DFT results

With GGA-PBEsol, we obtain for Al1 Bi1 Ga1 Sb1 in No. 9 a volume of the unit cell of 485.2 Å³ and a number of formula units Z of 4.

Calculations on ordered Ca0.2Sr0.8 in No. 166 with PET-OMAD-S (machine-learned potential) yield a volume of the unit cell (hexagonal axes, 15 atoms) of 730.4 Å³.